Calculated properties

According to DFT (r2SCAN), Na₂GeMoN₄ in #82 (uniaxially strained by +1.6% along [001]) has an energy relative to the unstrained cell of 0.633 meV/atom and a uniaxial stress, positive in tension of 0.911 GPa.
According to DFT (r2SCAN), RbIO₂F₂ (rubidium difluoroiodate) in #29 has a mean Bader basin volume (Rb) of 26.5 Å³, a mean Bader basin volume (I) of 15.9 Å³, a mean Bader basin volume (O) of 18.4 Å³ and a mean Bader basin volume (F) of 17.0 Å³.
According to r²SCAN with HSE06 band edges, a Cl-for-O substitution in YVO₄ (yttrium vanadate) in #141 (remark: further charges may be stable) has a zero phonon line (hole capture at charge 0) of 3.25 eV, a relaxation energy (hole capture at charge 0) of 0.95 eV, a mean phonon energy (hole capture at charge 0) of 77 meV, a lower bound on the Huang Rhys factor (hole capture at charge 0) of 12.4, a classical barrier to nonradiative capture (hole capture at charge 0) of 1.38 eV and an emission peak if radiative (hole capture at charge 0) of 2.29 eV.
According to PET-OMat-S (machine-learned potential), DyCu₃B₂ in #191 has a formation energy of 0.03 eV/atom.
At the DFT (r2SCAN) level, TaFeIr₂ in #123 shows a colour CIELAB (L*) of 79, a colour CIELAB (a*) of -1, a colour CIELAB (b*) of -3 and a colour CIELAB (C*) of 4.
According to r²SCAN with spin–orbit coupling, free carriers (electrons) in Ba₄YCuW₂O₁₂ in #123 (remark: The undoped crystal's own electrons and holes change the coefficient by 10 μV/K or more up to 10¹⁹ per cm³ at 300 K, up to 10²⁰ at 600 K and up to 10²⁰ at 900 K, and the second set's often at heavier doping and lower temperature too. Those values hang on the gap, and on giving electrons and holes the same relaxation time. r2SCAN usually makes a gap too narrow. HSE06 gives these bands a gap of 1.37 eV) has a Seebeck coefficient at 600 K (doping 1e+18 per cm³) of -59 μV/K, a Seebeck coefficient at 600 K (doping 1e+19 per cm³) of -67 μV/K, a Seebeck coefficient at 600 K (doping 1e+20 per cm³) of -113 μV/K and a Seebeck coefficient at 600 K (doping 1e+21 per cm³) of -35 μV/K.
According to r²SCAN shifted to the HSE06 gap, ZnS₂O₇ (zinc pyrosulfate) in #2 has an onset of direct absorption at 1 per μm of 8.00 eV, a theoretical onset above band gap of 0.99 eV, an onset of direct absorption at 10 per μm of 8.35 eV, a direct absorption at 589 nm of 0.00 per μm and an efficiency of an ideal solar cell 0.5 μm thick by direct absorption of 0.0 %.
At the DFT (r2SCAN) level, Mg(OH)F (magnesium hydroxide fluoride) in #19 shows an energy above hull of 0.0 meV/atom, a cohesive energy of 4.56 eV/atom and a density of 2.88 g/cm³. Measurements on Mg(OH)F (phase not stated) find a density of 2.743 g/cm³ (X-ray density, X-ray cell volume).
According to DFT (r2SCAN), Sc₂ZnP in #38 has a states at the Fermi level per eV per atom of its element (Sc 3d) of 0.98, a states at the Fermi level per eV per atom of its element (Zn 3d) of 0.018 and a states at the Fermi level per eV per atom of its element (P 3p) of 0.051.
According to DFT (r2SCAN), MnFe3Co4 in Im-3m has a mean energy of a set of vacancies of 2.25 eV.
According to DFT (r2SCAN), CaLaGe₂ in #38 has a mean interband ε2 from 800 to 2500 nm of 19.
According to r²SCAN+rVV10, CoThBr in #164 has a theoretical band gap with spin-orbit coupling of 0.00 eV.